r²SCAN+rVV10 run on PdSrBa3 in #31 finished: layer thickness z_max − z_min from atomic coordinates = 5.12 angstrom, centre-to-centre layer separation in the crystal = 7.74 angstrom, shortest interlayer contact distance d_min = 4.49 angstrom
r²SCAN+rVV10 run on AlGeSe in #166 finished: layer thickness z_max − z_min from atomic coordinates = 7.93 angstrom, layer strain upon isolation from the bulk = 0.0 %, centre-to-centre layer separation in the crystal = 11.26 angstrom, shortest interlayer contact distance d_min = 4.01 angstrom
r²SCAN+rVV10 run on PaOBrCl in #160 finished: layer thickness z_max − z_min from atomic coordinates = 4.12 angstrom, layer strain upon isolation from the bulk = 0.0 %, centre-to-centre layer separation in the crystal = 7.14 angstrom, shortest interlayer contact distance d_min = 3.74 angstrom
r²SCAN+rVV10 run on Se in #12 finished: layer thickness z_max − z_min from atomic coordinates = 1.76 angstrom, centre-to-centre layer separation in the crystal = 4.06 angstrom, shortest interlayer contact distance d_min = 3.52 angstrom
r²SCAN+U+rVV10 run on FeGeF4 in C2/c finished: layer thickness z_max − z_min from atomic coordinates = 4.44 angstrom, centre-to-centre layer separation in the crystal = 6.78 angstrom, shortest interlayer contact distance d_min = 3.32 angstrom
r²SCAN+rVV10 run on Zn(H2PO4)2·2H2O in #14 finished: layer thickness z_max − z_min from atomic coordinates = 4.91 angstrom, centre-to-centre layer separation in the crystal = 4.30 angstrom, shortest interlayer contact distance d_min = 1.65 angstrom